Simulation summary

| Crystal | Space group | Functional | Result |
|---|---|---|---|
| CdMg$_{3}$S$_{3}$Se | No. 38 | LAK | unit cell volume 392.2 Å³; number of formula units Z 2; volume per atom 24.51 Å³ |
| Ni$_{5}$Pd$_{3}$Si$_{2}$Ge$_{6}$ | No. 6 | GGA-PBEsol | cell volume (Z = 1) 221.8 Å³; volume per atom 13.86 Å³ |
| cadmium beryllium selenide (CdBeSe$_{2}$) | No. 33 | r2SCAN+rVV10 | unit cell volume 351.0 Å³; number of atoms in the cell 16 |
| Sn3SbSe2 | Pnma | r2SCAN+rVV10 | cell volume (Z = 4) 671.8 Å³ |
| sodium cerium silver sulfide (NaCeAgS$_{3}$) | No. 11 | r²SCAN | unit cell volume (Z = 2) 287.4 Å³ |
| Ca$_{2}$GeSe$_{3}$ | No. 8 | r2SCAN+rVV10 | unit cell volume (Z = 2) 303.5 Å³ |
| Cr2Fe5 | I4/mmm | MACE-MPA-0 (machine-learned potential) | volume of the unit cell (14 atoms) 165.3 Å³ |
| L12 TaCo$_{3}$ | No. 221 | optB88-vdW | cell volume 47.81 Å³; number of formula units Z 1 |
| Ti2CN | P-6m2 | r²SCAN | cell volume 46.34 Å³; number of formula units Z 1 |
| rubidium orthoborate | No. 176 | GGA-PBE | cell volume (Z = 2) 348.7 Å³ |
| NiBF$_{6}$ | No. 1 | r2SCAN+U | volume of the unit cell (Z = 2) 214.2 Å³ |
| VRuPtPd | Pmmm | r²SCAN | cell volume (4 atoms) 56.14 Å³ |
| magnesium cadmium selenide (Mg$_{3}$CdSe$_{4}$) | No. 215 | rev-vdW-DF2 | cell volume V 222.8 Å³; number of atoms in the cell 8 |
| CdTa2O6 | C2/m | r²SCAN | volume of the unit cell 241.8 Å³; number of atoms in the cell 18 |
| GdRuAl3 | Pm-3m | PBE+U | conventional cell volume 271.1 Å³; number of formula units Z 3 |
| intermetallic CuBe$_{3}$ | No. 156 | GGA-PBE | cell volume V (Z = 3) 105.7 Å³ |